First-principles data

formula; space group; theory; remark; formation energy [eV/atom]; lab value
beta-Ge3N4; P63/m, No. 176; DFT-PBEsol; -; -0.2; Ge3N4 (phase not stated): formation enthalpy -15.1 kcal/mol, or -0.0935 eV/atom (298 K)
orthorhombic IrMg8Zn2; Imm2, No. 44; DFT (r2SCAN); -; -0.1; -
Ti5Si3; I4/mcm; DFT (r2SCAN); -; -0.8; Ti5Si3 (P63/mcm): formation enthalpy -139 kcal/mol (298 K)
tetragonal B2Fe5MnTa2; P4/mbm, No. 127; DFT (r2SCAN); -; -0.2; -
LaIr2; Fd-3m; optB88-vdW; -; -0.8; -
Rb2B4O5(OH)4·H2O; P-1; DFT (r2SCAN); -; -2.0; -
hexagonal IrSnY; P-62m, No. 189; DFT (r2SCAN); -; -0.9; -
Nb3CoAl3Ga2; P-62m; hybrid DFT (HSE06); -; -0.4; -
Mg2CrTaN4; P2/m; BEEF-vdW; doubtful: it includes the strain energy of another functional's geometry; -0.9; -
monoclinic P2S3SnY6; C2/m, No. 12; DFT (r2SCAN); -; -1.9; -
monoclinic CoLa4Pd; C2/c, No. 15; DFT (r2SCAN); -; -0.3; -
tetragonal O8SrTe3; P42/m, No. 84; DFT (r2SCAN); -; -1.5; -
tetragonal Cr3CuNi12; P4/mmm, No. 123; DFT (r2SCAN); -; 0.0; -
rhombohedral At2Ho2Si; R-3m, No. 166; r2SCAN+rVV10; -; -1.2; -
Hf8AlPb3; P422; hybrid DFT (HSE06); -; -0.2; -
Zr2Cu2Ag; P4/mbm; DFT (r2SCAN); -; -0.1; -